| Compound | Space group | Functional | Volume of the unit cell (6 atoms) [Å³] |
|---|---|---|---|
| La3ZnIn2 | P4/mmm | DFT (r2SCAN) | 176.7 |